Within r2SCAN+rVV10, C-H glass (11 at.% H, balance C, 2.505 g/cm3) (remark: a learned potential made the glass) is found to have a Cahill-Pohl minimum thermal conductivity at 300 K of 1.9 W m-1 K-1, a Cahill–Pohl κ_min in the high-temperature limit of 4.3 W m-1 K-1, a speed of sound (longitudinal) of 13.2 km s⁻¹ and a transverse sound velocity of 7.83 km s⁻¹.